Computed values

Within DFT (r2SCAN), LaNbGe3 in P63/mmc, hexagonal is found to have a volume of the unit cell of 208.1 Å³ and a number of atoms in the cell of 10. Ge5Si4C in Imm2, orthorhombic was studied in DFT (r2SCAN), where its cell volume (Z = 2) equals 380.9 Å³. Within PET-OMat-S (machine-learned potential), YZrAs in I4/mmm, tetragonal is found to have a unit-cell volume (Z = 4) of 267.7 Å³ and a volume per atom of 22.31 Å³. bcc Cu was studied in BEEF-vdW, where its unit cell volume equals 24.69 Å³, its number of atoms in the cell equals 2 and its volume per atom equals 12.35 Å³.